First-principles data

formula	symmetry	functional	remark	total spin moment per formula unit [μB]
nevskite (bismuth monoselenide)	-	r2SCAN+rVV10	-	0.00
Cs2KCoF6	Fm-3m	r2SCAN+rVV10	-	0.00
Li2CuCo2O6	C2/m	r2SCAN+U	-	0.00
VCr3Te6	R-3	revPBE	another spin order may be lower	11.04
SnAs	Pm-3m	r2SCAN+rVV10	-	0.00
V(AsO4)F	P41	r2SCAN+U+rVV10	the magnetic order is undecided	0.00
CoFeVO5	C2/c	r2SCAN+U	-	0.00
Bi2In4S9	P21/m	HSE06+D3	-	0.00
OsTeS	Pbca	r2SCAN+rVV10	-	0.00
Zr4Mo3Re3Tc2	P4/mmm	r2SCAN	-	0.00
Zn3PtO5	Pbam	r2SCAN	-	0.00
CsPdPSe4	I4/mcm	r2SCAN+rVV10	-	0.00
Hf2VAl	P4/mmm	PBEsol+SOC	-	0.92
MnPo2	R-3m	r2SCAN+rVV10	-	3.23
FeNb2O6	P42/mnm	r2SCAN+U	-	0.00
LaBiIrO6	P-1	r2SCAN	-	0.00